First-principles data

At the PBEsol level, Cu4Zr2TeS5 (Cm) shows a unit cell volume of 461.0 Å³ and a number of formula units Z of 2.
According to HSE06, BaGa3Sn (I4mm) has a unit cell volume (Z = 2) of 251.0 Å³.
According to PET-MAD-S 1.6 (machine-learned potential), Au2InGa4 (C2/m) has a unit cell volume of 274.0 Å³, a number of formula units Z of 2 and a volume per atom of 19.57 Å³.
At the PBEsol level, TiSi3C4 (R3m) shows a unit cell volume (hexagonal axes) of 262.7 Å³ and a number of atoms in the cell of 24.
At the rVV10 level, AlB3P4 (C2/m) shows a unit cell volume (32 atoms) of 543.0 Å³ and a volume per atom of 16.97 Å³.
According to PBEsol+D3(BJ), ZnGa2STe2Se (P1) has a unit cell volume of 176.6 Å³ and a number of atoms in the cell of 7.
At the r²SCAN level, Cu2GaGe (P-3m1) shows a unit cell volume of 1234 Å³ and a number of formula units Z of 20.
At the r²SCAN level, CuAu8Si2 (Immm) shows a unit cell volume (22 atoms) of 384.3 Å³.
At the PBE level, In3B3P4As2 (Cm) shows a unit cell volume of 467.2 Å³, a number of atoms in the cell of 24 and a volume per atom of 19.47 Å³.
At the r²SCAN level, CaNb2S6 (P1) shows a unit cell volume of 393.1 Å³, a number of formula units Z of 2 and a volume per atom of 21.84 Å³.
According to r²SCAN, YInAl2N4 (I-4) has a unit cell volume of 211.7 Å³, a number of formula units Z of 2 and a volume per atom of 13.23 Å³.
According to r²SCAN, tantalum carbide (Cmcm) has a unit cell volume (Z = 4) of 98.64 Å³.